At the r²SCAN level, an orthorhombic Fe<sub>13</sub>Mn<sub>3</sub>(131) slab (space group Amm2) shows a surface energy σ of 2.35 J/m².
According to r²SCAN, the (100) surface of Ir3Sn7 (space group Im-3m) (ending in half a plane of Sn over IrSn4) has a surface energy σ of 0.86 J/m².
At the r²SCAN level, a cubic IrPSe(201) slab (space group P2<sub>1</sub>3) shows a surface energy σ of 1.73 J/m².
According to r²SCAN, an orthorhombic ZnSrSe<sub>2</sub>(102) slab (space group Pnma) has a surface energy σ of 0.49 J/m².